DFT results

At the DFT (r2SCAN) level, Y2O2S (C2/c) shows a cell volume V (Z = 4) of 340.0 Å³ and a volume per atom of 17.00 Å³.
At the r2SCAN+rVV10 level, Al3AsSb2 (I-4m2) shows a conventional cell volume of 323.1 Å³ and a number of formula units Z of 2.
At the r2SCAN+D3(BJ) level, Sc2SeO5 (Aem2) shows a volume of the conventional unit cell of 783.7 Å³ and a number of formula units Z of 8.
At the DFT (r2SCAN) level, TbAlB4 (Cmmm) shows a conventional cell volume (Z = 4) of 245.8 Å³.
According to DFT-PBEsol, Sb$_{2}$MnFeO$_{6}$ (R3, No. 146) (remark: not the ground state) has a conventional cell volume (hexagonal axes) of 356.8 Å³ and a number of atoms in the cell of 30.
At the MACE-MPA-0 (machine-learned potential) level, Cu3Zr2TiN6 (C2/m) shows a cell volume (Z = 2) of 283.4 Å³.
At the DFT (r2SCAN) level, Zr$_{4}$CuO$_{2}$ (R$\bar{3}$m, No. 166) shows a cell volume (hexagonal axes, 21 atoms) of 328.4 Å³.
According to DFT-PBEsol, Pd2ScTe3 (P-3m1) has a unit-cell volume of 277.6 Å³ and a number of atoms in the cell of 12.
At the PBE+U level, K$_{2}$Fe$_{2}$Si$_{2}$O$_{7}$ (P$\bar{3}$1m, No. 162) shows a conventional cell volume of 156.9 Å³ and a number of atoms in the cell of 13.
According to rigid-ion Morse (force field), ordered Ba$_{0.5}$Ca$_{0.5}$ZrO$_{3}$ (Amm2, No. 38) has a conventional cell volume (20 atoms) of 288.9 Å³ and a volume per atom of 14.44 Å³.
At the mBEEF level, scheelite-type BaWO4 (I41/a) shows a unit-cell volume of 415.6 Å³ and a number of atoms in the cell of 24.
According to DFT (r2SCAN), cubic Laves phase LaFe$_{2}$ has a volume of the unit cell of 431.0 Å³, a number of atoms in the cell of 24 and a volume per atom of 17.96 Å³.
At the hybrid DFT (HSE06) level, Cd5ZnSSe5 (R3) shows a unit-cell volume (hexagonal axes) of 984.9 Å³ and a number of formula units Z of 3.
At the HSE06+D3(BJ) level, TeO3 (Pnnm) shows a conventional cell volume (16 atoms) of 183.5 Å³.
At the DFT (r2SCAN) level, Sc$_{3}$Se$_{2}$S$_{2}$ (C2/m, No. 12) shows a unit cell volume of 304.4 Å³ and a number of formula units Z of 2.
According to DFT (LDA), cassiterite (tin(IV) oxide) has a unit-cell volume (Z = 2) of 70.51 Å³.
According to DFT (LDA), 2H-WSSe (P63mc) has a unit cell volume (6 atoms) of 109.1 Å³ and a volume per atom of 18.19 Å³.
At the DFT-PBEsol level, Ag$_{2}$MgHfSe$_{4}$ (P$\bar{3}$m1, No. 164) shows a volume of the conventional unit cell (Z = 1) of 192.7 Å³.
According to DFT (r2SCAN), ZrRhSn (P$\bar{6}$2c, No. 190) has a unit cell volume of 341.6 Å³ and a number of formula units Z of 6.
According to DFT (r2SCAN), Cr23C6-type Fe$_{23}$B$_{6}$ has a volume of the conventional unit cell (Z = 4) of 1204 Å³.
According to hybrid DFT (HSE06), Tl$_{3}$VSe$_{3}$S (R3m, No. 160) has a cell volume (hexagonal axes) of 715.3 Å³ and a number of formula units Z of 3.
At the SevenNet-l3i5 (machine-learned potential) level, YMn2B6 (Immm) shows a cell volume of 165.3 Å³, a number of atoms in the cell of 18 and a volume per atom of 9.184 Å³.
At the DFT (r2SCAN) level, SnSi$_{5}$Ge$_{6}$ (P$\bar{4}$m2, No. 115) shows a unit cell volume (12 atoms) of 270.0 Å³.
According to DFT (r2SCAN), LiRh$_{6}$BP$_{3}$ (P$\bar{6}$m2, No. 187) has a unit cell volume (Z = 1) of 142.9 Å³.
At the DFT-PBEsol level, Mg4SeSTe2 (C2) shows a unit-cell volume of 455.2 Å³ and a number of formula units Z of 2.
According to DFT (r2SCAN), Cs$_{3}$AuPb$_{4}$ (Pmmn, No. 59) has a volume of the conventional unit cell (16 atoms) of 731.0 Å³.
At the DFT (r2SCAN) level, YZr3N4 (Cmmm) shows a unit-cell volume (16 atoms) of 201.3 Å³ and a volume per atom of 12.58 Å³.
At the r2SCAN+rVV10 level, Cu$_{2}$Hg$_{2}$SiSe$_{5}$ (C2, No. 5) shows a volume of the unit cell of 3736 Å³ and a number of formula units Z of 16.
According to revTPSS, A15 Mo3Ga (Pm-3n) has a volume of the unit cell of 119.2 Å³, a number of formula units Z of 2 and a volume per atom of 14.90 Å³.
At the DFT (r2SCAN) level, Hg$_{3}$AsS$_{4}$Br (P6$_{3}$mc, No. 186) shows a unit cell volume (Z = 2) of 469.6 Å³ and a volume per atom of 26.09 Å³.
According to DFT (r2SCAN), Zr$_{3}$Ni$_{2}$PdAl$_{3}$ (P$\bar{6}$2m, No. 189) has a cell volume of 148.5 Å³ and a number of atoms in the cell of 9.
At the DFT (r2SCAN) level, Ta3Ru2 (R-3m) shows a unit cell volume (hexagonal axes) of 252.2 Å³ and a number of formula units Z of 3.